Within a learned potential, on slabs that it relaxed and DFT didn't, the strontium zinc fluoride SrZnF₄ [I4₁/amd, tetragonal] is found to have a mean surface energy of the equilibrium shape, from slabs that a learned potential relaxed and DFT didn't of 0.47 J/m², a share of the equilibrium shape on its main form of face, from slabs that a learned potential relaxed and DFT didn't of 64 %, a flatness of the equilibrium shape, from slabs that a learned potential relaxed and DFT didn't of 1, an elongation of the equilibrium shape, from slabs that a learned potential relaxed and DFT didn't of 1.7 and a sphericity of the equilibrium shape, from slabs that a learned potential relaxed and DFT didn't of 0.86.
the calcium manganese iridium silicide Ca₂MnIrSi₂ [P4̄m2, tetragonal] was studied in a learned potential, on slabs that it relaxed and DFT didn't, where its mean surface energy of the equilibrium shape, from slabs that a learned potential relaxed and DFT didn't equals 0.98 J/m², its share of the equilibrium shape on its main form of face, from slabs that a learned potential relaxed and DFT didn't equals 44 %, its flatness of the equilibrium shape, from slabs that a learned potential relaxed and DFT didn't equals 2.03, its elongation of the equilibrium shape, from slabs that a learned potential relaxed and DFT didn't equals 1 and its sphericity of the equilibrium shape, from slabs that a learned potential relaxed and DFT didn't equals 0.86.
Within a learned potential, on slabs that it relaxed and DFT didn't, the yttrium iridium germanide YIrGe₂ [Immm, orthorhombic] is found to have a mean surface energy of the equilibrium shape, from slabs that a learned potential relaxed and DFT didn't of 1.67 J/m², a share of the equilibrium shape on its main form of face, from slabs that a learned potential relaxed and DFT didn't of 24 %, a flatness of the equilibrium shape, from slabs that a learned potential relaxed and DFT didn't of 1.06, an elongation of the equilibrium shape, from slabs that a learned potential relaxed and DFT didn't of 1.2 and a sphericity of the equilibrium shape, from slabs that a learned potential relaxed and DFT didn't of 0.95.
Within a learned potential, on slabs that it relaxed and DFT didn't, B-type dysprosium(III) oxide is found to have a mean surface energy of the equilibrium shape, from slabs that a learned potential relaxed and DFT didn't of 1.11 J/m², a share of the equilibrium shape on its main form of face, from slabs that a learned potential relaxed and DFT didn't of 26 %, a flatness of the equilibrium shape, from slabs that a learned potential relaxed and DFT didn't of 1.28, an elongation of the equilibrium shape, from slabs that a learned potential relaxed and DFT didn't of 1.01 and a sphericity of the equilibrium shape, from slabs that a learned potential relaxed and DFT didn't of 0.89.
RbInBr2F2 [P4/mmm] was studied in a learned potential, on slabs that it relaxed and DFT didn't, where its mean surface energy of the equilibrium shape, from slabs that a learned potential relaxed and DFT didn't equals 0.26 J/m², its share of the equilibrium shape on its main form of face, from slabs that a learned potential relaxed and DFT didn't equals 35 %, its flatness of the equilibrium shape, from slabs that a learned potential relaxed and DFT didn't equals 1.17, its elongation of the equilibrium shape, from slabs that a learned potential relaxed and DFT didn't equals 1 and its sphericity of the equilibrium shape, from slabs that a learned potential relaxed and DFT didn't equals 0.89.